## Cr2(PO4)3 (space group P21/c)
r2SCAN+U results
cell volume (68 atoms): 797.0 Å³
volume per atom: 11.72 Å³

## Cu2GaAlS4 (space group I-4)
DFT (PBE) results
cell volume: 302.8 Å³
number of formula units Z: 2

## PbSi5N8 (space group Pm)
PET-OMat-S (machine-learned potential) results
cell volume: 162.6 Å³
number of formula units Z: 1
volume per atom: 11.61 Å³

## Sr2NbRuO6 (space group C2/m)
MACE-MPA-0 (machine-learned potential) results
cell volume: 261.3 Å³
number of atoms in the cell: 20

## ordered Sn0.25Si0.25Ge0.5 (space group Fmm2)
DFT (PBE) results
cell volume (16 atoms): 333.1 Å³
volume per atom: 20.82 Å³

## SrMn2F6 (space group P-31m)
DFT (PBEsol) results
cell volume (Z = 1): 135.4 Å³

## Ti3TaMoAl (space group I4/mmm)
HSE06 hybrid DFT results
cell volume: 395.4 Å³
number of formula units Z: 4

## Ta3In (space group Pm-3n)
MACE-MPA-0 (machine-learned potential) results
cell volume (Z = 2): 149.0 Å³
volume per atom: 18.62 Å³

## Ca(SCN)2 (space group P42/nmc)
r2SCAN+rVV10 results
cell volume: 253.3 Å³
number of atoms in the cell: 14
volume per atom: 18.09 Å³

## ZrTiN2 (space group P4/mmm)
optB88-vdW results
cell volume: 44.06 Å³
number of formula units Z: 1

## MgSiO3 post-perovskite (space group Cmcm)
rigid-ion Morse (force field) results
cell volume (Z = 4): 173.9 Å³

## BeCd3S2Se2 (space group R3m)
DFT (PBEsol) results
cell volume (hexagonal axes): 566.2 Å³
number of atoms in the cell: 24

## Bi4S3Te3 (space group R3m)
PBE+D3(BJ) results
cell volume (hexagonal axes): 875.8 Å³
number of formula units Z: 3
volume per atom: 29.19 Å³

## CsAs (space group Cmcm)
r2SCAN meta-GGA results
cell volume (Z = 4): 313.2 Å³

## Cs2MgMnCl6 (space group Fm-3m)
r2SCAN+rVV10 results
cell volume (40 atoms): 1034 Å³

## Mn2IrAu (space group P4/mmm)
MACE-MPA-0 (machine-learned potential) results
remark: not the ground state
cell volume (Z = 1): 61.40 Å³

## Li2TaO3 (space group Immm)
DFT (PBEsol) results
cell volume (12 atoms): 108.8 Å³

## Cu4Al5 (space group P-1)
r2SCAN meta-GGA results
cell volume: 121.9 Å³
number of formula units Z: 1

## BeZrSi (space group P63/mmc)
DFT-LDA results
cell volume: 83.48 Å³
number of atoms in the cell: 6
volume per atom: 13.91 Å³

## ordered PbSnMg0.5Cd0.5S3 (space group C2)
r2SCAN meta-GGA results
cell volume: 566.6 Å³
number of atoms in the cell: 24

## Zn4SnSiO8 (space group F-43m)
DFT (PBE) results
cell volume: 621.6 Å³
number of formula units Z: 4

## Ni2Pd (space group P-3m1)
SevenNet-l3i5 (machine-learned potential) results
cell volume: 38.01 Å³
number of formula units Z: 1

## Ba2SrTi3O9 (space group P-3m1)
MACE-MPA-0+D3(BJ) (machine-learned potential) results
cell volume: 188.8 Å³
number of formula units Z: 1

## Sr2ZrSnO6 (space group I4/m)
rigid-ion Morse (force field) results
cell volume (20 atoms): 275.0 Å³